| Compound | Space group | System | Theory | Isotropic part of the surface stress tensor (positive for tension) [N/m] |
|---|---|---|---|---|
| wurtzstannite Cu2CdGeS4 (110) | - | CdS termination above CuS | r2SCAN meta-GGA | -0.3 |
| TaGe2 | P6222 | (11-21) surface, ending in TaGe2 over TaGe2 and TaGe2 | r2SCAN meta-GGA | 1.6 |
| tetragonal perovskite TiSnO3 (210) | - | half a layer of SnO termination above TiO2 | r2SCAN meta-GGA | 0.6 |
| Ca2Pd2Sb (110) | No. 15 | half a layer of Ca termination above Pd | r2SCAN meta-GGA | 0.8 |
| trigonal V6C5 (2-1-14) | - | V6C5 termination above V6C5 | r2SCAN meta-GGA | 4.7 |
| Ba3ScTe5 (0001) | No. 193 | half a layer of ScTe2 termination above Ba3Te3 | r²SCAN+rVV10 | -0.3 |
| Ag2MgGeTe4 (001) | No. 121 | half a layer of Ag termination above 2 Te | r²SCAN+rVV10 | 0.2 |
| Er4Pt9Al24 (100) | No. 2 | Al termination above ErPt3Al7 | r2SCAN meta-GGA | 2.2 |
| triclinic Chevrel phase EuMo6S8 (010) | - | half a layer of Eu termination above S | r2SCAN meta-GGA | -1.5 |
| Y4C7 (010) | No. 14 | Y termination above Y and C | r2SCAN meta-GGA | -0.6 |
| Ti4InN (010) | No. 63 | 2 Ti termination above TiInN | r2SCAN meta-GGA | 1.6 |
| Mg2Rh5GeB2 (100) | No. 127 | Rh termination above Mg | r2SCAN meta-GGA | 2.1 |
| Bi2TiO5 (001) | No. 62 | Bi termination above O and O | r2SCAN meta-GGA | 0.2 |
| VRh | Cmmm | (110) surface, ending in V over Rh | r2SCAN meta-GGA | 2.2 |
| Heusler Ni2TiSn (111) | - | half a layer of Sn termination above Ni | r2SCAN meta-GGA | 3.2 |
| Ba12Cl5F19 (10-10) | No. 189 | F termination above Ba | r2SCAN meta-GGA | 0.3 |
| bcc Cr (211) | - | Cr termination above Cr | r2SCAN meta-GGA | -0.4 |
| marcasite-type RuSb2 | Pnnm | (001) surface, ending in half a plane of RuSb2 over RuSb2 | r2SCAN meta-GGA | 0.6 |
| AgMgInSe3 (010) | No. 8 | AgMgInSe3 termination above AgMgInSe3 | r²SCAN+rVV10 | 0.5 |
| Chevrel phase CaMo6S8 (01-12) | - | half a layer of S termination above Mo | r2SCAN meta-GGA | 0.5 |
| Ti3Ni4Zn (0001) | No. 166 | half a layer of Zn termination above Ni | r2SCAN meta-GGA | 0.8 |
| galena (PbS) | No. 225 | (111) surface plane, half a layer of Pb termination above S | r²SCAN+rVV10 | 0.2 |
| Pt2ZnAl2 (0001) | No. 164 | Al termination above Pt | r2SCAN meta-GGA | 1.4 |
| Tb2Al3Si2 | C2/m | (001) surface, ending in half a plane of Al over Al and Tb | r2SCAN meta-GGA | 0.2 |